compound	symmetry	method	result
HfSi3C2Ge2	P-4m2	WC	volume of the unit cell (Z = 1) 120.5 Å³
CaNiPdSi2	I-4m2	DFT-r2SCAN	volume of the unit cell (10 atoms) 163.1 Å³
Mo8V2Ta	C2/m	DFT-r2SCAN	unit cell volume (Z = 2) 338.1 Å³; volume per atom 15.37 Å³
V2Pb2SrO8	R-3m	PET-MAD-S 1.6+D3(BJ) (machine-learned potential)	unit cell volume (hexagonal axes) 554.7 Å³; number of atoms in the cell 39